First-principles data

PtLaGe (I4_1md, no. 109); PBEsol+SOC; electron-phonon resistivity at 300 K: 130.0 μΩ·cm
C22H28I2N4Ni (P-1, no. 2); r2SCAN+SOC; spin splitting ΔE_VB: 0.00 meV; α (VB spin splitting): 0.00 eV Å; SOC-induced conduction-band spin splitting: 0.00 meV; conduction band spin splitting parameter α_c: 0.00 eV Å
1T-zirconium(IV) sulfide; r2SCAN+rVV10; thermal expansion coefficient along the a axis at room temperature: 9.9 ppm/K; b-axis CTE at room temperature: 9.9 ppm/K; α_c(300 K): 20.0 ppm/K; vs measured: linear thermal expansion coefficient 11.7 10⁻⁶/K (300 to 1273 K)
V2DyK3O8 (P-3m1, no. 164); HSE (remark: 4f levels left out); theoretical minimum vertical gap between the valence and conduction bands: 5.10 eV
FeNi4Ir (Cmmm); r²SCAN; site-projected magnetic moment of Fe: 3.18 μ_B; site-projected magnetic moment of Ir: 0.67 μ_B
Pt4HfCa3 (P4/mmm, no. 123); r²SCAN; DOS at the Fermi level (SOC included): 0.43 per eV per atom; cohesive energy per atom with spin-orbit coupling (SOC): 5.06 eV atom⁻¹
Sr3Cu4As4 (P-3m1); optB86b-vdW; electronic density of states near the Fermi level (within about 0.4 eV): 0.374 states/eV per atom
Mn5Si (R32); GGA-PBEsol; electronic density of states near the Fermi level (within about 0.2 eV): 1.395 states/eV per atom; spin polarisation near the Fermi level: 15.09 %; Voigt–Reuss–Hill shear modulus: 36.80 GPa; Young's modulus (Voigt–Reuss–Hill average): 105.7 GPa; single-crystal elastic constant C11: 375.3 GPa; single-crystal elastic constant C12: 271.7 GPa
SrHfO3(001) (Pnma)/CoF2(100) (P4_2/mnm) heterostructure; r2SCAN+rVV10 with HSE06 band edges; barrier height for holes going from the film to the substrate: -0.466 eV; barrier height for electrons going from the substrate to the film: 0.309 eV
SrPdCuP2 (I-4m2); r²SCAN; volume-normalized absorption cross section of a small nanosphere in water (400–700 nm): 14 μm²/μm³; volume-normalized absorption cross section of a small nanosphere in water (700–1350 nm): 10 μm²/μm³
(10-10)-oriented β-dichromium nitride surface (P-31m, no. 162), film thickness 4.1 Å; GGA-PBEsol; work function Φ: 4.29 eV; vs measured: Cr2N (P-31m): work function 3.45 eV (film, ion-plasma coating, glow-discharge cleaned, contact potential difference)
MoW4S7Se3 (Cm, no. 8), two-dimensional crystal, layer count 2; rVV10; cleavage energy: 0.47 J/m²
cubic SrF2 (Fm-3m); GGA-PBE; high-frequency dielectric constant: 2.22; vs measured: electronic permittivity 2.08 (square of refractive index, labelled sodium D line)
Sn2Co3Ge (P6/mmm, no. 191); r²SCAN; crystal density: 8.29 g/cc; energy above the convex hull of competing phases: 121 meV per atom; E_coh per atom: 4.01 eV atom⁻¹; DOS at E_F: 0.46 per eV per atom
RuMnTa6 (I4/mmm, no. 139); r²SCAN; mean atomic volume: 16.5 A^3/atom
GaZnCa2 (P4/mmm, no. 123); r²SCAN; partial DOS of Ca 3d states at E_F per eV and Ca atom: 0.43; partial DOS of Zn 3d states at E_F per eV and Zn atom: 0.006; partial DOS of Ga 4s states at E_F per eV and Ga atom: 0.043; partial DOS of Ga 4p states at E_F per eV and Ga atom: 0.69
Ga3Ru2Ca2 (C2/m, no. 12); r²SCAN (remark: metallic, and in good metals electrons carry most of the heat); Pugh's ductility index (B/G): 2.17; longitudinal wave velocity: 4.59 km s⁻¹; shear sound velocity: 2.45 km s⁻¹; average sound speed v_avg: 2.74 km s⁻¹; Debye temperature T_D: 302 K; lower limit of lattice thermal conductivity: 0.72 W/(m·K)
Ga4AuPtY2 (Amm2, no. 38); r²SCAN; mean atomic volume: 18.6 A^3/atom
MgHgO2 (R-3m), N on O's site, in equilibrium with the phases into which the crystal would decompose; r2SCAN with HSE06 band edges; formation energy ΔE_f with the Fermi level at the center of the bandgap: 4.88 eV
W3Fe3N (Fd-3m), (100) surface, ending in half a plane of Fe2N2 over 2 Fe; r²SCAN; isotropic part of the surface stress tensor (positive for tension): 2.7 N/m
hafnium silicon selenide (HfSiSe) (P4/nmm, no. 129); r²SCAN; λ_e-ph: 0.18; proportion of the total e-ph coupling strength λ carried by the three lowest-lying branches: 30 %; superconducting T_c: 0.00 K; superconducting critical temperature T_c (anisotropic calculation): 0.00 K; Sommerfeld constant γ including the electron-phonon factor (1 + λ): 1.3 mJ/(K² mol of formula units); total DOS at the Fermi level (both spins): 0.16 per eV per atom
SnCdAg2S4 (I-42m, no. 121); r2SCAN+SOC (remark: The undoped crystal's own electrons and holes change the coefficient by 10 μV/K or more up to 10¹⁸ per cm³ at 600 K and up to 10¹⁹ at 900 K, and the second set's often at heavier doping and lower temperature too. Those values, of which some even have their sign reversed, hang on the gap, and on giving electrons and holes the same relaxation time. r2SCAN usually makes a gap too narrow. HSE06 gives these bands a gap of 1.31 eV); intrinsic Seebeck coefficient at 600 K with DOS scattering: -515 μV K⁻¹; intrinsic Seebeck coefficient at 900 K with DOS scattering: -330 μV K⁻¹
Cd2CaSrF8 (I-4m2, no. 119); r2SCAN shifted to the HSE06 gap; n(0): 1.52; high-frequency dielectric constant: 2.32; index of refraction n for 589 nm light: 1.53; Δn (long-wavelength limit): 0.001; birefringence (λ = 589 nm): 0.001; Abbe value: 81
MnHf10Sb5 (I422, no. 97); r²SCAN; DOS at the Fermi level (SOC included): 0.65 per eV per atom